{"compound": "ScHfZr2As4", "space_group": "P2/m", "method": "DFT (r2SCAN)", "3d orbital population per Sc atom (occupied states)": 1.9, "scandium 3d band centre (filled states only, Fermi level at zero) [eV]": -3.22, "5d orbital population per Hf atom (occupied states)": 3.0, "4d orbital population per Zr atom (occupied states)": 3.0, "zirconium 4d band centre (filled states only, Fermi level at zero) [eV]": -3.32, "4s orbital population per As atom (occupied states)": 1.5}
{"compound": "Zn2Sn2Sb3P", "space_group": "C2", "method": "DFT (r2SCAN)", "total magnetic moment per atom [Bohr magnetons per atom]": 0.0}
{"compound": "antiperovskite Fe3SnN", "space_group": "Pm-3m", "method": "DFT (r2SCAN)", "magnetic polarization J [T]": 1.27, "electron spin polarisation at ε_F [%]": -36}
{"compound": "InGe2NbO8", "space_group": "I-4m2", "method": "DFT (r2SCAN)", "remark": "signs depend on the cell's orientation", "nonlinear optical coefficient d31 [pm/V]": 2.65}
{"compound": "GaAl2BN4", "space_group": "I-42m", "system": "under biaxial strain of -3% in the (001) plane, other dimensions fixed", "method": "DFT-PBEsol", "lowest optical-branch frequency at the BZ center (negative for an imaginary mode) [cm-1]": 263.6, "mean electronic dielectric constant ε_∞": 5.087, "isotropically averaged refractive index n(λ → ∞)": 2.255, "birefringence Δn (n_e − n_o)": -0.045}
{"compound": "VC", "space_group": "Cmcm", "observed": "VC (NaCl type, Fm-3m): formation enthalpy = -102.6 kJ/mol", "method": "hybrid DFT (HSE06)", "remark": "doubtful: it relaxed to a cell whose proportions differ from the given one's by over 8%", "ΔE_f [eV/atom]": -0.1}
{"compound": "Sr3Ga2P4", "space_group": "C2/c", "system": "substitutional lithium on the strontium site (LiSr), site 4e, (x, y, z) = (0, 0.1, 0.25), μ limit with the lowest defect E_form", "method": "r2SCAN with HSE06 band edges", "defect formation energy ΔH_D,q (q = +1, E_F = E_V) [eV]": 0.77, "defect formation energy ΔH_D,q (q = -1, E_F = E_V) [eV]": 1.39}
{"compound": "MnRhCuZn", "space_group": "I-4m2", "method": "DFT (r2SCAN)", "plasma frequency ω_p [eV]": 3.38, "Fermi velocity v_F (rms) [×10⁵ m/s]": 5.72, "resistivity–mean free path product (ρλ) [×10⁻¹⁶ Ω m²]": 25.1, "smallest intraband plasma frequency [eV]": 3.22, "plasma frequency along the direction where it is highest [eV]": 3.46, "ρλ product along the best axis [×10⁻¹⁶ Ω m²]": 24.2}
{"compound": "C20H14Br2O2", "space_group": "P-1", "method": "r2SCAN+rVV10", "4p orbital population per Br atom (occupied states)": 5.0, "bromine 4p band centre (filled states only, valence band top at zero) [eV]": -2.58}
{"compound": "Sc3Hf2Sb3 (0001)", "space_group": "P63/mcm", "method": "DFT (r2SCAN)", "surface energy [J m-2]": 1.3}
{"compound": "InBiS", "space_group": "C2/m", "system": "atomically thin sheet, N = 3 layers", "method": "r2SCAN+D3(BJ)", "cleaving energy [J m-2]": 0.4}
{"compound": "ZnBiBr", "space_group": "Cmcm", "method": "DFT (LDA)", "lowest optical-branch frequency at the BZ center (negative for an imaginary mode) [cm-1]": 15.16}
{"compound": "Zr2NiRh5", "space_group": "Pbam", "method": "DFT (r2SCAN)", "4d orbital population per Zr atom (occupied states)": 3.0, "zirconium 4d band centre (filled states only, Fermi level at zero) [eV]": -2.92, "3d orbital population per Ni atom (occupied states)": 8.8, "nickel 3d band centre (filled states only, Fermi level at zero) [eV]": -1.70, "4d orbital population per Rh atom (occupied states)": 8.3, "rhodium 4d band centre (filled states only, Fermi level at zero) [eV]": -2.67}
{"compound": "Y2Ni3PdGa4", "space_group": "P-4m2", "method": "DFT (r2SCAN)", "V_zz(Y) [×10²¹ V/m²]": 3.84, "Y quadrupolar asymmetry parameter η_Q": 0.06, "V_zz(Pd) [×10²¹ V/m²]": 0.33, "Pd quadrupolar asymmetry parameter η_Q": 0.00, "Pd quadrupolar coupling constant C_Q (absolute value) [MHz]": 5.23, "highest Pd NQR frequency [MHz]": 1.57}
{"compound": "RbHgSnTe3", "space_group": "Cmcm", "method": "r2SCAN+rVV10", "unscreened Drude plasma energy [eV]": 2.17, "lowest unscreened intraband plasma energy over electric-field directions [eV]": 1.40, "first (lowest) plasmon energy [eV]": 12.41, "onset of interband transitions [eV]": 0.55, "opaque-surface solar absorptance α_sol [%]": 67, "visible light transmission (VLT) through a 10 nm film [%]": 41}
{"compound": "RbRuOsO6", "space_group": "Imma", "method": "DFT (r2SCAN)", "mean Bader effective charge Q_B of Rb [e]": 0.92, "mean Bader effective charge Q_B of Ru [e]": 2.12, "mean Bader effective charge Q_B of Os [e]": 2.68, "mean Bader effective charge Q_B of O [e]": -0.95}
{"compound": "CmBO3", "space_group": "Pnma", "method": "DFT (r2SCAN)", "magnitude of the Cm spin magnetic moment with spin-orbit coupling [Bohr magnetons]": 6.29}
{"compound": "NaMgScBr6", "space_group": "P-31c", "method": "hybrid DFT (HSE06)", "computed energy band gap [eV]": 4.5}
{"compound": "GaIn2BP4", "space_group": "Pm", "method": "DFT-PBEsol", "lowest optical-branch frequency at the BZ center (negative for an imaginary mode) [cm-1]": 56.89}
{"compound": "GeSi3", "space_group": "P-6m2", "system": "-1% biaxial strain parallel to (0001)", "method": "SOGGA11-X", "computed energy band gap [eV]": 2.6}
{"compound": "FeB4 deposited on ZnO(0001)", "method": "DFT (r2SCAN)", "interface energy per unit area [J m-2]": 0.24}
{"compound": "CaPd6Sb4", "space_group": "P-6m2", "method": "DFT (r2SCAN)", "ρ × λ (worst axis) [×10⁻¹⁶ Ω m²]": 20.8}
{"compound": "SrCaAg10", "space_group": "Pmmm", "method": "DFT (r2SCAN)", "first-neighbor distance r(Ag–Ag) [Å]": 2.80, "closest Ca–Ag contact distance [Å]": 3.18, "closest Sr–Ag contact distance [Å]": 3.29}
{"compound": "Y3Cu2Ga7", "space_group": "Cmmm", "method": "DFT (r2SCAN)", "Bader volume averaged over Y sites [Å3]": 16.0, "Bader volume averaged over Cu sites [Å3]": 16.9, "Bader volume averaged over Ga sites [Å3]": 20.2}